According to DFT-PBE, SrAsCl (space group Pnma) has a volume of the conventional unit cell of 328.1 Å³, a number of formula units Z of 4 and a volume per atom of 27.34 Å³. According to DFT (r2SCAN), PdSi2 (space group Fm-3m) has a volume of the conventional unit cell (12 atoms) of 191.8 Å³. At the DFT (r2SCAN) level, LiNa₃F₄ (space group Pm3̄m) shows a volume of the conventional unit cell of 90.47 Å³ and a number of formula units Z of 1. According to hybrid DFT (HSE06), SnIn₂PbO₆ (space group R3̄) has a volume of the conventional unit cell (hexagonal axes, 30 atoms) of 474.1 Å³ and a volume per atom of 15.80 Å³. At the DFT (r2SCAN) level, V₂ScGe (space group Pmmm) shows a volume of the conventional unit cell of 262.9 Å³ and a number of formula units Z of 4. According to DFT-PBEsol, WZr₂HfN₄ (space group P2/m) has a volume of the conventional unit cell of 89.24 Å³, a number of formula units Z of 1 and a volume per atom of 11.16 Å³. At the DFT (r2SCAN) level, ZnMgSrN₂ (space group C2/m) shows a volume of the conventional unit cell (20 atoms) of 306.4 Å³. According to r²SCAN+rVV10, TlClO₂ (space group P4̄2₁m) has a volume of the conventional unit cell (8 atoms) of 142.3 Å³.